Calculations on trigonal Zr8Al2C3N3 (space group No. 164) with DFT (r2SCAN) yield a N 2p electron count per atom (filled states) of 4.1 and an occupied N 2p band centre relative to EF of -5.29 eV.
With r²SCAN+rVV10, we obtain for monoclinic InSb2S4I (space group No. 12) a S 3p electron count per atom (filled states) of 4.6, an occupied S 3p band center relative to the valence band maximum of -3.06 eV, an I 5p electron count per atom (filled states) of 5.4 and an occupied I 5p band center relative to the valence band maximum of -1.36 eV.
With DFT (r2SCAN), we obtain for monoclinic Bi3InMo2O12 (space group No. 15) a Bi 6s electron count per atom (filled states) of 1.8, an occupied Bi 6s band center relative to the valence band maximum of -7.74 eV, a Bi 6p electron count per atom (filled states) of 1.2, an occupied Bi 6p band center relative to the valence band maximum of -3.52 eV, an In 5s electron count per atom (filled states) of 0.6 and an occupied In 5s band center relative to the valence band maximum of -4.72 eV.
Calculations on triclinic C17H10ClN3O2 (space group No. 2) with r²SCAN+rVV10 yield a N 2p electron count per atom (filled states) of 3.1, an occupied N 2p band center relative to the valence band maximum of -4.64 eV, a Cl 3p electron count per atom (filled states) of 5.1 and an occupied Cl 3p band center relative to the valence band maximum of -3.51 eV.
With DFT (r2SCAN), we obtain for monoclinic ZnAtO3(OH) (space group No. 9) a H 1s electron count per atom (filled states) of 0.3 and an occupied H 1s band center relative to the valence band maximum of -6.24 eV.
With r²SCAN+rVV10, we obtain for C10H14CuIS2 (space group C2/m) a Cu 3d electron count per atom (filled states) of 9.8, an occupied Cu 3d band center relative to the valence band maximum of -1.33 eV, a C 2p electron count per atom (filled states) of 3.1, a H 1s electron count per atom (filled states) of 0.7, an occupied H 1s band center relative to the valence band maximum of -6.40 eV and a S 3p electron count per atom (filled states) of 4.1.
Calculations on monoclinic CsScH2As2O8 (space group No. 14) with DFT (r2SCAN) yield an As 4s electron count per atom (filled states) of 0.5, an occupied As 4s band center relative to the valence band maximum of -8.38 eV, an As 4p electron count per atom (filled states) of 1.2, an occupied As 4p band center relative to the valence band maximum of -4.49 eV, an O 2p electron count per atom (filled states) of 5.0 and an occupied O 2p band center relative to the valence band maximum of -2.21 eV.
Calculations on D024 ZrPd3 (space group P63/mmc) with DFT (r2SCAN) yield a Zr 4d electron count per atom (filled states) of 2.8, an occupied Zr 4d band centre relative to EF of -3.51 eV, a Pd 4d electron count per atom (filled states) of 9.3 and an occupied Pd 4d band centre relative to EF of -3.66 eV.